r2SCAN+rVV10 predicts that anti-ThCr2Si2-type La2BiO2 has a cell volume V of 233.1 Å³, a number of formula units Z of 2 and a volume per atom of 23.31 Å³.

GGA-PBEsol predicts that Ta5Ru [Cmmm] has a cell volume V of 201.7 Å³ and a number of atoms in the cell of 12.

r2SCAN+rVV10 gives SnPtSe4 (tin platinum selenide) [C2/m] a cell volume V of 291.6 Å³ and a number of atoms in the cell of 12.

GGA-PBEsol predicts that mu-Ta7Fe6 has a cell volume V (hexagonal axes, 39 atoms) of 551.1 Å³.

r2SCAN+rVV10 gives C17H16O4 [P1] a cell volume V of 321.5 Å³ and a number of atoms in the cell of 37.

GGA-PBEsol predicts that the Co-Ag compound CoAg [Pm-3m] has a cell volume V of 27.19 Å³ and a number of formula units Z of 1.

r²SCAN predicts that the Ba-La-Au-Zn compound BaLaAu2Zn2 [P-3m1] has a cell volume V of 154.0 Å³ and a number of atoms in the cell of 6.

WC gives NaBiO2 (sodium bismuth oxide) [R-3m] a cell volume V (hexagonal axes, 12 atoms) of 183.3 Å³.

r²SCAN predicts that Cd4Zn2Se2Te3S [P1] has a cell volume V of 347.1 Å³ and a number of atoms in the cell of 12.

r²SCAN predicts that Sr2ScNbO6 [P21/c] has a cell volume V (20 atoms) of 262.0 Å³.

r²SCAN predicts that Ti5Co2ZnC5 (titanium cobalt zinc carbide) [P4/mmm] has a cell volume V of 138.6 Å³, a number of formula units Z of 1 and a volume per atom of 10.66 Å³.

PET-MAD-S 1.6 (machine-learned potential) predicts that the Ba-In-Bi compound BaInBi [P3m1] has a cell volume V of 112.8 Å³, a number of formula units Z of 1 and a volume per atom of 37.61 Å³.